CdMnSn (P4/nmm); LDA (remark: not the ground state); magnetic moment 0.00 μB/formula unit
CsBa3Ir6O19 (R3, #146); r2SCAN; magnetic moment 0.00 μB/formula unit